First-principles data

Task: estimate the HSE06 hybrid DFT result for K₃Mn₂GeCl₉ (space group P3̄m1).
Answer: calculated band gap 3.78 eV

Q: What does GW (G0W0@HSE06) give for Rb₂SnBr₆ (space group I4/m)?
A: The calculated band gap is 3.78 eV.

Q: What does r2SCAN meta-GGA give for norbergite (Mg₃SiO₄F₂) (at 600 kelvin)?
A: The frequency below which heat is carried (50%) is 101 cm-1 and the frequency below which heat is carried (90%) is 237 cm-1.

Q: What does r2SCAN meta-GGA give for Sr₂RhPd₄Sn₃ (space group P4̄m2)?
A: The permittivity at 633 nm (ε1) is -8.1 and the permittivity at 633 nm (ε2) is 13.

Q: What does r2SCAN meta-GGA give for Rh₂Ga₃ (space group I4/mmm)?
A: The formation energy is -0.55 eV per atom.

Q: What does r2SCAN meta-GGA give for ordered InAs₀.₂₅Sb₀.₇₅ (space group Pmm2)?
A: The lowest optical phonon at the zone centre (negative if imaginary) is 39.98 cm⁻¹.

Q: What does r²SCAN+U give for BaCo₂(AsO₄)₂ (space group P1̄)?
A: The electrons per atom (filled shells, As 4p) is 1.2, the band centre from the valence band top (filled shells, As 4p) is -5.22 eV, the electrons per atom (filled shells, O 2p) is 5.1 and the band centre from the valence band top (filled shells, O 2p) is -2.97 eV.

Q: What does r2SCAN meta-GGA give for Sr₈SnPbO₁₂ (space group R3̄) (-1% [112̄0] uniaxial strain)?
A: The lattice constant c is 12.14 Å, the density is 5.832 g/cm³, the mean distance to the nearest neighbour is 2.289 Å, the shortest distance from Sr to its first shell of neighbours is 2.480 Å, the longest distance from Sr to its first shell of neighbours is 2.951 Å and the mean transverse strain is 0.282 %.

Task: estimate the r²SCAN+rVV10 result for FeAl₃Si₂(001) [Pbcn]/CdZnTe₂(001) [P4̄m2] [zincblende (100)], coincidence cell 3.
Answer: shortest distance across 2.42 Å and interface dipole 0.716 eV

Q: What does r2SCAN meta-GGA give for Ca₆NiN₅ (space group P6₃/mcm)?
A: The elastic constant (C11) is 138 GPa, the elastic constant (C12) is 75.0 GPa, the elastic constant (C13) is 41.0 GPa, the elastic constant (C33) is 170 GPa and the elastic constant (C44) is 30.0 GPa.

Task: estimate the DFT-LDA result for LiSnAs (space group P3m1).
Answer: density of states within about 0.2 eV of the Fermi level 0.163 states/eV per atom and mean Fermi velocity 4.110 10⁵ m/s

Task: estimate the r2SCAN meta-GGA result for a HfMn/a-SiO₂ stack (remark: a learned potential made the glass).
Answer: effective work function 3.67 eV, work function of the parted electrode 3.39 eV and unrelaxed work of separation 2.39 J/m²

Task: estimate the r2SCAN meta-GGA result for Ta₂C (space group Pnma).
Answer: states at the Fermi level per eV per atom of its element (Ta 5d) 0.24 and states at the Fermi level per eV per atom of its element (C 2p) 0.026

Task: estimate the DD-r²SCANH with spin-orbit coupling result for ordered ZnTe₀.₂₅S₀.₇₅ (space group R3m).
Answer: calculated band gap 1.33 eV

Q: What does r2SCAN meta-GGA give for Ru₂AlSn (space group P4/mmm)?
A: The states at the Fermi level per eV per atom of its element (Ru 4d) is 0.50, the states at the Fermi level per eV per atom of its element (Al 3p) is 0.099, the states at the Fermi level per eV per atom of its element (Sn 5s) is 0.004 and the states at the Fermi level per eV per atom of its element (Sn 5p) is 0.093.

Task: estimate the r²SCAN+rVV10 result for KTl2Br4 (space group P2/m).
Answer: net magnetic moment 0.00 μB per atom

Task: estimate the HSE06 hybrid DFT result for MnIrCoGe (space group F-43m).
Answer: volume 13.3 Å³ per atom

Task: estimate the r²SCAN+rVV10 result for La₄GeSiSe₂ (space group Imma).
Answer: sunlight absorbed by an opaque piece 64 %, daylight through a 10 nm film 48 %, width of hyperbolic range 0.00 eV and mean interband ε2 from 800 to 2500 nm 15

Q: What does r2SCAN meta-GGA give for K₂Li₂HfSe₄ (space group C2/m)?
A: The energy above hull is 0.0 meV/atom, the cohesive energy is 3.90 eV/atom, the density is 4.47 g/cm³ and the formation energy with spin-orbit coupling is -1.527 eV/atom.

Task: estimate the r²SCAN+rVV10 result for Pd(001) on PdCoO2(01−11) (delafossite structure).
Answer: work of separation 2.13 J/m², work of adhesion (at most twice the metal's surface energy) 2.13 J/m², contact angle 89 degrees and spacing 1.43 Å

Task: estimate the r2SCAN meta-GGA result for Sb2AsS2 (space group C2/m).
Answer: rms displacement along one axis (S, 0 K) 5.5 pm, rms displacement along one axis (S, 300 K) 11.2 pm, rms displacement along one axis (As, 0 K) 4.4 pm, rms displacement along one axis (As, 300 K) 10.7 pm, rms displacement along one axis (Sb, 0 K) 4.4 pm and rms displacement along one axis (Sb, 300 K) 12.8 pm

Task: estimate the r2SCAN meta-GGA result for ZrTa₂N₄ (space group Cmcm).
Answer: calculated band gap 0.00 eV

Task: estimate the r²SCAN+rVV10 with HSE06 band edges result for P3121 BaZnO2(10-10) on P-6c2 BaTiSi3O9(0001).
Answer: valence offset (film less substrate) 0.93 eV and conduction offset (film less substrate) -0.16 eV

Task: estimate the r2SCAN meta-GGA result for Hf₂TiPt₄Sb₄ (space group I4̄2m).
Answer: bulk over shear modulus 2.42, longitudinal sound speed 4.22 km/s, transverse sound speed 2.18 km/s, mean sound speed 2.44 km/s, Debye temperature 258 K and minimum lattice thermal conductivity 0.60 W/(m K)

Task: estimate the HSE06 hybrid DFT result for La₄GeTe₃ (space group I4/mmm).
Answer: calculated band gap 0.00 eV

Task: estimate the r2SCAN meta-GGA result for Li₄SeO₅ (space group C2/c) (at 300 kelvin).
Answer: lattice thermal conductivity (a) 11 W/(m K), lattice thermal conductivity (b) 6.3 W/(m K) and lattice thermal conductivity (c) 7.8 W/(m K)

Q: What does rVV10 give for a neutral Te vacancy (next to 3 Bi) in Ge₂Bi₂STe₄ (space group R3m) (36-atom supercell, elemental reference states)?
A: The formation energy is 1.33 eV.

Task: estimate the r2SCAN meta-GGA result for UPt₃ (space group P6₃/mmc).
Answer: reflectance (450 nm) 48 %, reflectance (550 nm) 50 %, reflectance (633 nm) 49 % and reflectance (650 nm) 49 %

Task: estimate the r2SCAN meta-GGA result for MgAu₁₀ (space group C2/m).
Answer: volume 17.4 Å³ per atom

Task: estimate the r²SCAN and r²SCAN+rVV10 result for In(IO3)3 (space group R-3).
Answer: highest polar longitudinal frequency 846 cm-1

Q: What does r²SCAN+rVV10 give for LiMg₄InO₆ (space group Cmmm)?
A: The volume is 9.7 Å³ per atom.

Task: estimate the PET-MAD-S 1.6+D3(BJ) (machine-learned potential) result for In₂Ga₂BAs₅ (space group I4̄m2) (remark: without LO-TO splitting).
Answer: highest zone-center phonon frequency 548 cm⁻¹